Simulation summary

intermetallic Hf4AuGa3 (Pmm2) was studied in r²SCAN, where its optical absorption per unit volume of a small spherical particle in water between 400 and 700 nm equals 19 μm²/μm³ and its optical absorption per unit volume of a small spherical particle in water between 700 and 1350 nm equals 6.7 μm²/μm³.
Within r²SCAN, La5Cu4As4O4Cl2 (I4/mmm) is found to have a Cu-site V_zz of -3.96 ×10²¹ V/m², an electric field gradient asymmetry η at the copper nucleus of 0.45, a magnitude of C_Q(Cu) of 21.0 MHz, a frequency of the uppermost Cu NQR line of 10.9 MHz, an O-site V_zz of 0.42 ×10²¹ V/m² and an electric field gradient asymmetry η at the oxygen nucleus of 0.85.
YZr2Rh (P4mm) was studied in r²SCAN, where its absorptive part of the interband relative permittivity at 0.5 eV equals 71, its absorptive part of the interband relative permittivity at 0.75 eV equals 45, its absorptive part of the interband relative permittivity at 1 eV equals 37, its absorptive part of the interband relative permittivity at 1.25 eV equals 34, its absorptive part of the interband relative permittivity at 1.5 eV equals 33 and its absorptive part of the interband relative permittivity at 2 eV equals 21.
PbCu2O3 (lead copper oxide) (Cmmm) (fixed CaCu2O3 cell) was studied in HISS, where its calculated E_gap equals 0.00 eV.